Computed values

TM predicts that As1 Li1 Mg1 Pt1 (F-43m, no. 216) has a cell volume (Z = 4) of 239.3 Å³. PET-OMat-S (machine-learned potential) gives zinc-blende magnesium telluride a cell volume (Z = 4) of 276.3 Å³. HSE predicts that MnMoO4 (Pnma) has a cell volume (Z = 4) of 349.2 Å³ and a volume per atom of 14.55 Å³. r2SCAN+D3(BJ) gives Os4 Sb12 Y1 (Im-3, no. 204) a cell volume (34 atoms) of 806.2 Å³. PET-OMAD-S (machine-learned potential) predicts that CdSe (cadmium selenide) (P63/mmc, no. 194) has a cell volume of 90.62 Å³ and a number of formula units Z of 2. HSE gives Ag1 Ba2 Cu1 N1 (P4/mmm, no. 123) a cell volume (Z = 1) of 125.4 Å³. r2SCAN+rVV10 predicts that Co1 Mo2 Ni1 Ti8 (I4/mmm, no. 139) has a cell volume of 363.0 Å³ and a number of formula units Z of 2. r²SCAN predicts that Pb3 S1 Te3 Zn1 (Amm2, no. 38) has a cell volume of 520.8 Å³ and a number of formula units Z of 2. r2SCAN0 gives cubic SrF2 (Fm-3m) a cell volume of 191.8 Å³ and a number of formula units Z of 4. HSE predicts that Cr1 H4 Na1 (P21, no. 4) has a cell volume of 119.6 Å³ and a number of formula units Z of 2. r²SCAN gives O6 Rb1 Ta1 W1 (Ima2, no. 46) a cell volume (36 atoms) of 562.3 Å³. LAK gives I4 Na2 Se1 (I4/mmm, no. 139) a cell volume of 539.2 Å³, a number of atoms in the cell of 14 and a volume per atom of 38.52 Å³.